| crystal | symmetry | functional | result |
|---|---|---|---|
| K3Sc3TiS8 | R-3m | r²SCAN | density-of-states mass of conduction electrons 1.9 mₑ; Nc at 300 K 6.5e+19 cm^-3; energy offset of the second conduction band from the first 0.05 eV; mh 0.68 mₑ; density of states effective mass of holes 1.8 mₑ; effective valence band density of states (300 K) 6.1e+19 cm^-3 |
| triclinic vanadium chloride VCl₄ | P1̄ | r²SCAN+U+rVV10 | density-of-states mass of conduction electrons 4.4 mₑ; Nc at 300 K 2.3e+20 cm^-3; separation between the lowest conduction band and the next one of the same spin 0.01 eV; ΔE from CBM to opposite-spin CBM 0.89 eV; mh 7.9 mₑ; density of states effective mass of holes 4.2 mₑ |